Computed values

formula & space group & method & colour CIELAB (L*) & colour CIELAB (a*) & colour CIELAB (b*) & colour CIELAB (C*) \\
\hline
TaRuP & Pnma & r²SCAN & 79 & 1 & 1 & 2 \\
Ca$_3$AgAu$_3$ & Imm2 & r²SCAN & 82 & -2 & 10 & 11 \\
Zr$_3$Cu$_3$Al$_2$ & P6$_3$/mcm & r²SCAN & 81 & 1 & 2 & 2 \\
Mg$_3$Hf$_2$Zr$_2$ & Cmmm & r²SCAN & 86 & -2 & 3 & 4 \\
HfTi$_2$Mo & Immm & r²SCAN & 79 & -2 & 1 & 2 \\
Ta$_2$W & I4/mmm & r²SCAN & 76 & 1 & 1 & 1 \\
Ni$_8$Zn & I4/mmm & r²SCAN & 85 & -1 & 3 & 3 \\
PdZn$_2$In & P6$_3$/mmc & r²SCAN & 85 & -4 & -2 & 4 \\
Ba$_2$IrSi & P-3m1 & r²SCAN & 72 & 0.00 & 4 & 4 \\
LaTaSn & P4/nmm & r²SCAN & 76 & -1 & 3 & 3 \\
TaCu$_4$Zn$_5$ & P4/mmm & r²SCAN & 78 & 7 & 7 & 10 \\
La5IrSn2 & Pbam & r²SCAN & 73 & 0.00 & 4 & 4 \\
Hf3Ir2Zn & Cmmm & r²SCAN & 78 & -2 & 12 & 12 \\
Sr$_2$Ag$_3$GaSn$_4$ & P-4m2 & r²SCAN & 79 & -1 & 4 & 4 \\
LiZrPd & P4/nmm & r²SCAN & 80 & -4 & -5 & 6 \\
Pd2Au3Zn4 & C2/m & r²SCAN & 88 & -3 & 26 & 26 \\